Simulation summary

r2SCAN predicts that orthorhombic F₅InPd (space group Pnna) has a total magnetic moment per formula unit of 0.00 μB.
r2SCAN+rVV10 predicts that tetragonal BaMgTe₄Zr (space group I4̄) has a total magnetic moment per formula unit of 0.00 μB.
r2SCAN+rVV10 predicts that orthorhombic Ba₄Bi₃Ga₂P₃ (space group Ama2) has a total magnetic moment per formula unit of 0.00 μB.
r2SCAN predicts that Ti4C2N (space group P2/c) has a total magnetic moment per formula unit of 0.00 μB.